Simulation summary

When Ho at the Ca position (Ho_Ca) in Sn₂CaF₆ (P1̄) is calculated with r2SCAN+rVV10 with HSE06 band edges (remark: 4f levels left out), the (+/0) level relative to the valence band maximum is 3.17 eV and the (+/0) level's depth below the conduction band minimum is 1.12 eV.

When BiLuSr₂O₆ (C2/m) is calculated with DFT (PBEsol), the bulk modulus B0 is 131 GPa.

We ran r2SCAN+rVV10 on PbCaRb₂Sb₂ (Ibam) and found that its volume is 40.1 Å³/atom.

We ran r2SCAN meta-GGA on Cu₄CaSr₂O₈ (Cmmm) and found that its unscreened plasma frequency is 3.32 eV, its root mean square (RMS) electron velocity on the Fermi surface is 4.92 ×10⁵ m/s, its figure of merit ρ0λ is 23.5 ×10⁻¹⁶ Ω m², its ħω_p,min is 0.69 eV, its ħω_p (max) is 4.75 eV and its product of resistivity and electron mean free path along the most favourable axis is 11.7 ×10⁻¹⁶ Ω m².

When Pt2Te3S (C2/m) is calculated with r2SCAN+rVV10, the modulus of elasticity in shear is 17.4 GPa, the modulus of elasticity is 43.6 GPa, the Poisson ratio is 0.25, the volumetric mass density is 8.55 g/cm³, the bulk modulus under hydrostatic loading is 14.8 GPa and the universal anisotropy index (5G_V/GR + KV/KR − 6) is 7.2.

When CoFe₃Zr₂ (R3̄m) is calculated with r2SCAN meta-GGA (remark: metallic, and in good metals electrons carry most of the heat), the B/G ratio is 1.89, the speed of longitudinal sound waves is 5.58 km/s, the transverse elastic wave velocity vt is 3.11 km/s, the average acoustic velocity is 3.46 km/s, the θD is 420 K and the glass limit of κ_lat is 1.1 W/m-K.

We ran HSEsol on neutral interstitial O (Oᵢ) in FeScBa₂O₆ (Fm3̄m) (calculated in a cell of 40 atoms) (remark: not the ground state) and found that its computed widest band gap in the vicinity of the Fermi level is 1.606 eV, its computed electronic gap between occupied and empty levels is 1.606 eV, its total spin magnetic moment of the cell is 12 μ_B and its maximum spin magnetic moment on a single atom is 2.728 μ_B.

When MoCdTeO₆ (P4̄2₁m) is calculated with r2SCAN+rVV10, the ΔHf is -1.68 eV/atom.

When Sr₃O₂Cl₂ (C2/m) is calculated with r2SCAN+rVV10, the minimum Sr–O interatomic distance is 2.36 Å and the minimum Sr–Cl interatomic distance is 2.98 Å.

We ran r2SCAN+U on V₄Ti₂O₉ (P3̄c1) (temperature: 300 K) and found that its κL along a is 16 W/m-K, its lattice thermal conductivity κl in the b direction is 16 W/m-K and its lattice thermal conductivity along the c axis is 14 W/m-K.

When GaInMn₂O₆ (R3) is calculated with r2SCAN+U, the Mn 3d PDOS per atom integrated over occupied states is 4.9, the VBM-referenced center of mass of the occupied Mn 3d partial DOS is -3.87 eV, the In 5s PDOS per atom integrated over occupied states is 0.6, the VBM-referenced center of mass of the occupied In 5s partial DOS is -6.38 eV, the In 5p PDOS per atom integrated over occupied states is 0.7 and the VBM-referenced center of mass of the occupied In 5p partial DOS is -4.84 eV.

When Mg₂Ca (I4/mmm) is calculated with r2SCAN meta-GGA, the absorption cross section per particle volume (C_abs/V) for a small sphere immersed in water, 400 to 700 nm is 20 μm²/μm³ and the absorption cross section per particle volume (C_abs/V) for a small sphere immersed in water, 700 to 1350 nm is 3.9 μm²/μm³.

When FeMn₃Ca₂Sr₂O₁₂ (Pm) is calculated with HSE06 hybrid DFT, the max. abs. magnetic moment per Fe atom (within atomic spheres) is 3.46 μ_B and the max. abs. magnetic moment per Mn atom (within atomic spheres) is 2.68 μ_B.

We ran r2SCAN+D4 on rock salt YbS (Fm3̄m) and found that its C33 is 187 GPa, its C44 is 42.6 GPa and its C66 is 42.6 GPa.

We ran r2SCAN meta-GGA on Li2Ca2Si2O7 (P6122) and found that its mean on-site force constant Φii of Li is 81 N/m, its mean on-site force constant Φii of Ca is 137 N/m, its mean on-site force constant Φii of Si is 745 N/m and its mean on-site force constant Φii of O is 288 N/m.

When B19 AuTi is calculated with HSEsol, the total magnetic moment per atom is 0.64 Bohr magnetons per atom.

We ran HSE06 hybrid DFT on PuUAc₂N₄ (P2/m) and found that its computed E_gap is 0.00 eV.

We ran r2SCAN meta-GGA on Ir₂TaYSb₂ (Pmm2) and found that its volume is 21.5 Å³/atom.

When LiNaKSb (R3m) is calculated with DFT (PBEsol), the frequency of the lowest Γ-point optical mode (negative values denote imaginary frequencies) is 81.80 1/cm, the mean κ_lat (T = 300 K) is 1.901 W/m-K, the phonon thermal conductivity κph in the plane normal to c at room temperature is 2.371 W/m-K, the c-axis κ_lat at room temperature is 0.961 W/m-K and the mean κ_lat of the monoisotopic crystal at room temperature is 1.911 W/m-K.

We ran r2SCAN meta-GGA on As₂TeS₂ (Pnn2) and found that its total magnetic moment per atom is 0.00 Bohr magnetons per atom.

When Ru₃Sr₅H₁₆ (Imm2) is calculated with HSE06 hybrid DFT, the computed min. direct gap is 2.33 eV and the computed band gap with SOC is 2.27 eV.

We ran r2SCAN+rVV10 on InSr₃P (C2/m) and found that its bare intraband plasma frequency ħω_p is 1.55 eV, its minimum unscreened plasma energy over polarizations is 0.49 eV, its energy of the lowest-lying plasmon is 10.24 eV, its solar absorptance αs (opaque) is 60 %, its luminous transmittance of a 10 nm thick film is 37 % and its bandwidth of hyperbolic dispersion is 0.31 eV.

When Cd₃PrP₃ (P6₃/mmc) is calculated with HSE06 hybrid DFT (remark: 4f levels left out), the computed E_gap is 1.00 eV.

We ran HSE06 + spin-orbit coupling on holes in IrSbS (Pca2₁) and found that its 300 K Seebeck coefficient when doped to 1e+18 carriers per cubic centimeter is 617 μV/K, its 300 K Seebeck coefficient when doped to 1e+19 carriers per cubic centimeter is 420 μV/K, its 300 K Seebeck coefficient when doped to 1e+20 carriers per cubic centimeter is 235 μV/K and its 300 K Seebeck coefficient when doped to 1e+21 carriers per cubic centimeter is 86 μV/K.